monoclinic rubidium copper oxide Rb3CuO2 (space group P21/c), at T = 300 K; r2SCAN; third-order force as a percentage of the second-order force for classical thermal displacements 27; percent of heat-carrying phonon scattering due to four-phonon processes 19; percentage contribution of tunneling to thermal conductivity 38
realgar (arsenic(II) sulfide), silicon substitutional on arsenic (Si_{As}); r2SCAN+rVV10, against HSE06's band edges; donor level below the CBM 1.38 eV; acceptor level above the VBM 1.78 eV; deepest defect level measured from the nearest band edge 1.16 eV
TiPd2Pt (space group P4/mmm); r2SCAN; ΔE_f -0.8 eV atom⁻¹
trigonal calcium niobium oxide Ca5Nb4O15 (space group P-3m1), electrons; HSE06+SOC; thermoelectric power (TEP) at 900 K with doping of 1e+18 per cubic centimetre -792 μV/K; thermoelectric power (TEP) at 900 K with doping of 1e+19 per cubic centimetre -593 μV/K; thermoelectric power (TEP) at 900 K with doping of 1e+20 per cubic centimetre -396 μV/K; thermoelectric power (TEP) at 900 K with doping of 1e+21 per cubic centimetre -199 μV/K